Compound  Space group  Theory  Result
SrPtSn2  Immm  DFT-r2SCAN  electron occupation of the 5d subshell per platinum atom 9.1; occupied Pt 5d band center relative to the Fermi level -3.48 eV; electron occupation of the 5s subshell per tin atom 1.5; occupied Sn 5s band center relative to the Fermi level -7.41 eV; electron occupation of the 5p subshell per tin atom 3.0; occupied Sn 5p band center relative to the Fermi level -2.76 eV
Ca2Ni2Zn15  R-3m  DFT-r2SCAN  electron occupation of the 3d subshell per nickel atom 9.1; occupied Ni 3d band center relative to the Fermi level -1.49 eV; electron occupation of the 3d subshell per zinc atom 10; occupied Zn 3d band center relative to the Fermi level -7.76 eV
orthorhombic FeCo14Ga  Cmmm  DFT-r2SCAN  electron occupation of the 4p subshell per gallium atom 2.9; occupied Ga 4p band center relative to the Fermi level -4.51 eV
monoclinic SnH5C2PO3  Cc  r²SCAN+rVV10  electron occupation of the 5s subshell per tin atom 1.7; centroid of the occupied Sn 5s PDOS (E_VBM = 0) -3.15 eV; electron occupation of the 5p subshell per tin atom 1.1; centroid of the occupied Sn 5p PDOS (E_VBM = 0) -2.95 eV; electron occupation of the 1s subshell per hydrogen atom 0.7; centroid of the occupied H 1s PDOS (E_VBM = 0) -5.03 eV
K2SnBr4  P21212  r²SCAN+rVV10  electron occupation of the 3p subshell per potassium atom 6.0; centroid of the occupied K 3p PDOS (E_VBM = 0) -12.95 eV; electron occupation of the 5s subshell per tin atom 2.0; centroid of the occupied Sn 5s PDOS (E_VBM = 0) -5.02 eV; electron occupation of the 5p subshell per tin atom 1.4; electron occupation of the 4p subshell per bromine atom 5.6
rhombohedral Y8P3Te4S  R-3m  r²SCAN+rVV10  electron occupation of the 4d subshell per yttrium atom 2.1; electron occupation of the 3p subshell per phosphorus atom 3.9; occupied P 3p band center relative to the Fermi level -3.46 eV; electron occupation of the 5s subshell per tellurium atom 1.6; occupied Te 5s band center relative to the Fermi level -12.36 eV; electron occupation of the 5p subshell per tellurium atom 4.6
monoclinic CuPdSe4  C2/m  DFT-r2SCAN  electron occupation of the 3d subshell per copper atom 9.5; occupied Cu 3d band center relative to the Fermi level -3.26 eV; electron occupation of the 4d subshell per palladium atom 8.8; occupied Pd 4d band center relative to the Fermi level -3.93 eV; electron occupation of the 4p subshell per selenium atom 4.3; occupied Se 4p band center relative to the Fermi level -3.53 eV
tetragonal WRh2Pt  I4/mmm  DFT-r2SCAN  electron occupation of the 5d subshell per tungsten atom 4.7; occupied W 5d band center relative to the Fermi level -3.39 eV; electron occupation of the 4d subshell per rhodium atom 8.2; occupied Rh 4d band center relative to the Fermi level -3.11 eV; electron occupation of the 5d subshell per platinum atom 8.8; occupied Pt 5d band center relative to the Fermi level -4.08 eV
tetragonal PtAu8  I4/mmm  DFT-r2SCAN  electron occupation of the 5d subshell per platinum atom 9.2; occupied Pt 5d band center relative to the Fermi level -2.39 eV; electron occupation of the 5d subshell per gold atom 9.8; occupied Au 5d band center relative to the Fermi level -4.22 eV
rhombohedral Tl3U3NpS8  R-3m  r²SCAN+rVV10  electron occupation of the 6d subshell per neptunium atom 2.0; electron occupation of the 5f subshell per neptunium atom 4.1; occupied Np 5f band center relative to the Fermi level -1.17 eV; electron occupation of the 3p subshell per sulfur atom 4.5; occupied S 3p band center relative to the Fermi level -3.78 eV
Fe2PtO  C2  DFT-r2SCAN  electron occupation of the 3d subshell per iron atom 6.3; occupied Fe 3d band center relative to the Fermi level -3.67 eV; electron occupation of the 5d subshell per platinum atom 9.1; occupied Pt 5d band center relative to the Fermi level -3.41 eV; electron occupation of the 2p subshell per oxygen atom 5.1; occupied O 2p band center relative to the Fermi level -5.37 eV
rhombohedral LaYAl6  R3m  DFT-r2SCAN  electron occupation of the 5d subshell per lanthanum atom 2.7; occupied La 5d band center relative to the Fermi level -2.11 eV; electron occupation of the 4f subshell per lanthanum atom 0.1; occupied La 4f band center relative to the Fermi level -1.36 eV; electron occupation of the 4d subshell per yttrium atom 2.4; occupied Y 4d band center relative to the Fermi level -1.97 eV